First-principles data

Ba2MgFe2B2P4O18 (space group P1) | r2SCAN+U | volume of the unit cell 351.8 Å³ | number of formula units Z 1 | volume per atom 12.13 Å³
tetragonal Y2NiIrB2N2 (space group P-4m2) | r2SCAN | unit cell volume 96.24 Å³ | number of formula units Z 1